Mo1 O6 Ta1 Ti1 in P-31c by r²SCAN+U -> bulk modulus B 185 GPa